DFT results

Within r2SCAN with HSE06's shift, Zr22.1La13.5O64.4 glass (remark: a learned potential made the glass) is found to have a calculated Tauc gap of 5.145 eV and a refractive index n at λ = 633 nm of 2.118.
Within r2SCAN+rVV10, Sr2C2At [C2/c, no. 15] is found to have a Bader partial charge averaged over Sr sites of 1.43 e, a Bader partial charge averaged over C sites of -1.01 e and a Bader partial charge averaged over At sites of -0.85 e.
In the lab, MnP4 (monoclinic 8-layer (8L), C2/c) shows a density of 4.082 g/cm³ (298 K, X-ray density). Within DFT (r2SCAN), MnP4 [Cc] is found to have an energy above the ground-state hull of 0.0 meV per atom, an atomization energy per atom of 3.70 eV/atom and a density ρ of 4.10 g cm⁻³.
Ge0.03125Si0.96875/Si0.65625Ge0.25Sn0.09375, (001) orientation, at the in-plane lattice constant of Si0.75Ge0.25 was studied in HSE06+SOC, where its conduction band discontinuity ΔE_c (positive if higher in Si0.65625Ge0.25Sn0.09375) equals 0.191 eV, its valence band discontinuity ΔE_v (positive if higher in Ge0.03125Si0.96875) equals -0.482 eV, its calculated energy gap of Ge0.03125Si0.96875 equals 0.970 eV and its calculated energy gap of Si0.65625Ge0.25Sn0.09375 equals 0.678 eV.
CaLaH5 [I41md] was studied in DFT (r2SCAN), where its energy separation ΔE to the next valence band equals 1.00 eV.
Within r2SCAN with HSE06 band edges, the point defect Nb_Zr in BaZrO3 [I4/mcm, no. 140] (remark: further charges may be stable) is found to have a number of singly occupied orbitals in the +1 charge state of 0.00 and a number of singly occupied orbitals in the 0 charge state of 1.
Within HSE06+SOC, In0.25Al0.5Ga0.25Sb/AlAs0.125Sb0.875 on GaSb(001) is found to have a conduction band discontinuity ΔE_c (positive if higher in AlAs0.125Sb0.875) of 0.033 eV, a valence band discontinuity ΔE_v (positive if higher in In0.25Al0.5Ga0.25Sb) of 0.367 eV, a calculated energy gap of In0.25Al0.5Ga0.25Sb of 1.108 eV and a calculated energy gap of AlAs0.125Sb0.875 of 1.508 eV.
Pd2PtZn2 [Cmmm, no. 65] was studied in DFT (r2SCAN), where its Re ε_r at 633 nm wavelength equals -6.4 and its absorptive part ε_2 of the complex permittivity for 633 nm light equals 16.
Within DFT (r2SCAN), V3CrIn2C2 [P3m1] is found to have a density of states at the Fermi energy of 0.39 per eV per atom.
The (10-2) surface plane of GdAlNb2O6 [C2, no. 5] was studied in DFT (r2SCAN), where its specific surface energy equals 1.68 J m⁻².
Sr4OI6 [P63mc, no. 186] was studied in r2SCAN+rVV10 and r2SCAN, where its frequency of the most intense Raman mode equals 68 cm⁻¹, its percentage of the total Raman spectral area in the strongest line equals 18, its Raman efficiency of the strongest peak equals 25 ×10⁻⁹ per cm per sr, its total Raman scattering efficiency equals 140 ×10⁻⁹ per cm per sr and its ⟨ε_∞⟩ equals 3.92.
NbVO4 [P2/c] was studied in r2SCAN+U, where its V_zz at the Nb nucleus equals 8.15 ×10²¹ V/m², its asymmetry parameter of the electric field gradient at Nb equals 0.16, its size of the Nb NMR quadrupolar coupling C_Q equals 63.1 MHz, its highest ν_NQR(Nb) equals 10.5 MHz, its V_zz at the V nucleus equals -7.91 ×10²¹ V/m² and its asymmetry parameter of the electric field gradient at V equals 0.10.